Zr8Te2S (space group C2/m) by r2SCAN -> real part ε1 of the complex permittivity for 633 nm light 1.8, imaginary dielectric function ε2(633 nm) 21
Ga3Ti4 (space group P6_3/m) by r2SCAN -> real part ε1 of the complex permittivity for 633 nm light 5.3, imaginary dielectric function ε2(633 nm) 21
HfScAs2 (space group I4_1/amd) by r2SCAN -> real part ε1 of the complex permittivity for 633 nm light 6.5, imaginary dielectric function ε2(633 nm) 8.4
ZnPd2Ti2 (space group P4/mbm) by r2SCAN -> real part ε1 of the complex permittivity for 633 nm light -3.8, imaginary dielectric function ε2(633 nm) 27